First-principles data

HfVCr (space group Imma) | r2SCAN meta-GGA | plasma frequency: 3.02 eV | rms Fermi velocity: 1.94 ×10⁵ m/s | resistivity times mean free path: 11.5 ×10⁻¹⁶ Ω m² | lowest plasma frequency: 2.96 eV | highest plasma frequency: 3.07 eV | resistivity times mean free path along best axis: 11.4 ×10⁻¹⁶ Ω m²